compound & space group & system & theory & result \\
\hline
Sr₆TiRu₂O₁₂ & No. 12 & - & r²SCAN & average Bader charge of Sr 1.60 e; average Bader charge of Ti 2.29 e; average Bader charge of Ru 1.83 e; average Bader charge of O -1.29 e \\
Nb₈Ni₂PdSb₄ & No. 121 & - & r²SCAN & unscreened Drude plasma frequency ħω_p 2.28 eV; lowest bare plasma energy over all polarisations 1.78 eV; lowest-energy plasmon 19.23 eV; solar absorptance α_s (opaque) 42 %; VLT (10 nm film) 19 %; width of the hyperbolic region 0.00 eV \\
Cd₄SnSe₅ & No. 139 & -2% uniaxial strain parallel to [110] & PBEsol & lowest optical-branch frequency at the BZ center (negative for an imaginary mode) 30.70 cm^-1 \\
Ni4PtSe8 & C2/m & - & r²SCAN & cell volume per atom 18.7 Å3/atom \\